We ran r2SCAN on PtSnSb (P21/c, monoclinic) and found that its number of 5s electrons per antimony atom in filled states is 1.7, its antimony 5s band centre (filled states only, Fermi level at zero) is -9.38 eV, its number of 5p electrons per antimony atom in filled states is 3.3 and its antimony 5p band centre (filled states only, Fermi level at zero) is -3.19 eV. When Th4OsRhTe2 (P2/m, monoclinic) is calculated with r2SCAN+rVV10, the number of 4d electrons per rhodium atom in filled states is 8.2, the rhodium 4d band centre (filled states only, Fermi level at zero) is -3.25 eV, the number of 5s electrons per tellurium atom in filled states is 1.6, the tellurium 5s band centre (filled states only, Fermi level at zero) is -11.86 eV, the number of 5p electrons per tellurium atom in filled states is 4.4 and the tellurium 5p band centre (filled states only, Fermi level at zero) is -3.56 eV. We ran r2SCAN+rVV10 on C22H32CuF2N4O6 (P-1, triclinic) and found that its number of 2p electrons per carbon atom in filled states is 2.7, its centre of gravity of the occupied C 2p states with respect to the top of the valence band is -5.93 eV, its number of 2p electrons per oxygen atom in filled states is 4.8, its centre of gravity of the occupied O 2p states with respect to the top of the valence band is -3.97 eV, its number of 2p electrons per fluorine atom in filled states is 5.3 and its centre of gravity of the occupied F 2p states with respect to the top of the valence band is -6.85 eV. When Ta2V4Ge3N3 (C2/c) is calculated with r2SCAN, the number of 5d electrons per tantalum atom in filled states is 3.7, the tantalum 5d band centre (filled states only, Fermi level at zero) is -3.99 eV, the number of 3d electrons per vanadium atom in filled states is 3.8, the vanadium 3d band centre (filled states only, Fermi level at zero) is -2.64 eV, the number of 4s electrons per germanium atom in filled states is 1.4 and the germanium 4s band centre (filled states only, Fermi level at zero) is -9.47 eV. We ran r2SCAN on GaCrRhO6 (P42nm) and found that its number of 4s electrons per gallium atom in filled states is 0.5, its gallium 4s band centre (filled states only, Fermi level at zero) is -6.51 eV, its number of 4p electrons per gallium atom in filled states is 0.7, its gallium 4p band centre (filled states only, Fermi level at zero) is -4.84 eV, its number of 3d electrons per chromium atom in filled states is 3.9 and its chromium 3d band centre (filled states only, Fermi level at zero) is -3.28 eV. When CoP4O12 (P-1, triclinic) is calculated with r2SCAN+U, the number of 3d electrons per cobalt atom in filled states is 6.7, the centre of gravity of the occupied Co 3d states with respect to the top of the valence band is -4.76 eV, the number of 3p electrons per phosphorus atom in filled states is 1.1, the centre of gravity of the occupied P 3p states with respect to the top of the valence band is -5.86 eV, the number of 2p electrons per oxygen atom in filled states is 5.0 and the centre of gravity of the occupied O 2p states with respect to the top of the valence band is -3.02 eV. We ran r2SCAN+rVV10 on TlCdBr3 (Pnma) and found that its number of 6s electrons per thallium atom in filled states is 2.0, its centre of gravity of the occupied Tl 6s states with respect to the top of the valence band is -3.53 eV, its number of 6p electrons per thallium atom in filled states is 0.8, its number of 4d electrons per cadmium atom in filled states is 10, its centre of gravity of the occupied Cd 4d states with respect to the top of the valence band is -7.64 eV and its number of 4p electrons per bromine atom in filled states is 5.5. When Sc2Rh3Zn2 (C2/m, monoclinic) is calculated with r2SCAN, the number of 3d electrons per scandium atom in filled states is 1.8, the scandium 3d band centre (filled states only, Fermi level at zero) is -2.41 eV, the number of 4d electrons per rhodium atom in filled states is 8.6, the rhodium 4d band centre (filled states only, Fermi level at zero) is -2.38 eV, the number of 3d electrons per zinc atom in filled states is 10 and the zinc 3d band centre (filled states only, Fermi level at zero) is -7.20 eV. We ran r2SCAN on Ba2MgPd4In3 (P-4m2, tetragonal) and found that its number of 5p electrons per barium atom in filled states is 6.0, its barium 5p band centre (filled states only, Fermi level at zero) is -13.72 eV, its number of 4d electrons per palladium atom in filled states is 9.5, its palladium 4d band centre (filled states only, Fermi level at zero) is -2.92 eV, its number of 5s electrons per indium atom in filled states is 1.4 and its indium 5s band centre (filled states only, Fermi level at zero) is -5.57 eV. We ran r2SCAN+rVV10 on Y5SiTe5 (C2/m, monoclinic) and found that its number of 4d electrons per yttrium atom in filled states is 2.0, its number of 3p electrons per silicon atom in filled states is 3.3, its silicon 3p band centre (filled states only, Fermi level at zero) is -1.90 eV, its number of 5s electrons per tellurium atom in filled states is 1.7, its tellurium 5s band centre (filled states only, Fermi level at zero) is -11.91 eV and its number of 5p electrons per tellurium atom in filled states is 4.6. We ran r2SCAN+rVV10 on Na3LaY2Se6 (C2/m) and found that its number of 5d electrons per lanthanum atom in filled states is 1.8, its number of 4f electrons per lanthanum atom in filled states is 0.2, its centre of gravity of the occupied La 4f states with respect to the top of the valence band is -0.88 eV, its number of 4d electrons per yttrium atom in filled states is 1.8, its number of 4p electrons per selenium atom in filled states is 4.9 and its centre of gravity of the occupied Se 4p states with respect to the top of the valence band is -1.46 eV. When SrAg2AlSi (Imm2) is calculated with r2SCAN, the number of 4d electrons per silver atom in filled states is 9.8, the silver 4d band centre (filled states only, Fermi level at zero) is -5.28 eV, the number of 3p electrons per aluminum atom in filled states is 2.5, the aluminum 3p band centre (filled states only, Fermi level at zero) is -3.02 eV, the number of 3p electrons per silicon atom in filled states is 3.5 and the silicon 3p band centre (filled states only, Fermi level at zero) is -2.81 eV. We ran r2SCAN on TmPtIn (P-62m, hexagonal) and found that its number of 5p electrons per indium atom in filled states is 2.3 and its indium 5p band centre (filled states only, Fermi level at zero) is -2.90 eV. We ran r2SCAN on Zr6AlO (R-3, rhombohedral) and found that its number of 4d electrons per zirconium atom in filled states is 3.0, its zirconium 4d band centre (filled states only, Fermi level at zero) is -1.45 eV, its number of 3p electrons per aluminum atom in filled states is 2.5, its aluminum 3p band centre (filled states only, Fermi level at zero) is -2.11 eV, its number of 2p electrons per oxygen atom in filled states is 4.8 and its oxygen 2p band centre (filled states only, Fermi level at zero) is -7.11 eV. We ran r2SCAN+rVV10 on K2GdCl5 (Pnma, orthorhombic) and found that its number of 3p electrons per potassium atom in filled states is 6.0, its centre of gravity of the occupied K 3p states with respect to the top of the valence band is -10.94 eV, its number of 5d electrons per gadolinium atom in filled states is 1.6, its number of 4f electrons per gadolinium atom in filled states is 7.1, its centre of gravity of the occupied Gd 4f states with respect to the top of the valence band is -3.13 eV and its number of 3p electrons per chlorine atom in filled states is 5.6. We ran r2SCAN on Fe3Ge4 (C2/m) and found that its number of 3d electrons per iron atom in filled states is 6.8, its iron 3d band centre (filled states only, Fermi level at zero) is -2.68 eV, its number of 4s electrons per germanium atom in filled states is 1.5, its germanium 4s band centre (filled states only, Fermi level at zero) is -8.70 eV, its number of 4p electrons per germanium atom in filled states is 2.8 and its germanium 4p band centre (filled states only, Fermi level at zero) is -3.65 eV.